PBEsol predicts that Pb2CrReO6 (#225) (remark: doubtful) has a unit cell volume (40 atoms) of 478.7 Å³ and a volume per atom of 11.97 Å³. PBE gives Na2CoCrO4 (#164) a unit cell volume (8 atoms) of 81.14 Å³. PBEsol gives ThGeS (I4/mmm) a cell volume V of 259.9 Å³, a number of atoms in the cell of 12 and a volume per atom of 21.66 Å³. HSE06 predicts that MgCd4Se3S2 (#5) has a cell volume V of 538.8 Å³ and a number of formula units Z of 2. PBEsol gives Hf2TaVCr8 (#115) a cell volume V of 162.7 Å³, a number of formula units Z of 1 and a volume per atom of 13.56 Å³. PBEsol gives Cu3SbS4 (#215) a unit-cell volume of 152.0 Å³ and a number of atoms in the cell of 8. r2SCAN+D3(BJ) predicts that C6F4BrNO (P21) has a volume of the conventional unit cell of 365.9 Å³, a number of atoms in the cell of 26 and a volume per atom of 14.07 Å³. MACE-MPA-0 (machine-learned potential) gives In2SbBi (#122) a conventional cell volume (16 atoms) of 602.7 Å³. r2SCAN+U+rVV10 predicts that manganese diiodide (MnI2) (#60) has a unit cell volume of 395.5 Å³ and a number of atoms in the cell of 12. r2SCAN gives LiCaLuF6 (#143) a unit cell volume (Z = 1) of 100.4 Å³. vdW-DF2 gives Sr2PdAl3 (#187) a unit cell volume (Z = 1) of 168.8 Å³. PBEsol gives hcp Cu (P63/mmc) a volume of the unit cell (2 atoms) of 22.90 Å³. r2SCAN predicts that CsTa(BO3)2 (#166) has a volume of the conventional unit cell (hexagonal axes, Z = 3) of 429.3 Å³. r2SCAN gives Zr3Ag2Zn4 (#164) a conventional cell volume of 157.6 Å³ and a number of atoms in the cell of 9. PET-OMAD-S (machine-learned potential) gives Li2Ba2AsBi (#187) a cell volume V of 175.8 Å³ and a number of atoms in the cell of 6. optB88-vdW gives In4C2SSe (#82) a unit cell volume of 350.5 Å³ and a number of formula units Z of 2. r2SCAN predicts that MnFe14Ge (#65) has a cell volume V of 381.1 Å³, a number of formula units Z of 2 and a volume per atom of 11.91 Å³. HSE06 gives BeAsP (#33) a unit cell volume (Z = 4) of 213.6 Å³ and a volume per atom of 17.80 Å³. r2SCAN+rVV10 gives Si2Te (#63) a unit-cell volume of 310.3 Å³, a number of atoms in the cell of 12 and a volume per atom of 25.86 Å³. HSE06+D3(BJ) predicts that C4F6 (#166) has a volume of the conventional unit cell (hexagonal axes) of 448.1 Å³, a number of formula units Z of 3 and a volume per atom of 14.94 Å³. PET-OMAD-S (machine-learned potential) predicts that beta-molybdenum disilicide (#180) has a unit-cell volume (Z = 3) of 119.0 Å³. HSE06 gives ZrPtGe (#186) a unit cell volume of 106.7 Å³ and a number of formula units Z of 2. PBEsol gives strontium selenide (SrSe) (#160) a volume of the conventional unit cell (hexagonal axes, 12 atoms) of 359.7 Å³. BEEF-vdW gives HfGaTl2 (#69) a unit cell volume (Z = 4) of 365.3 Å³.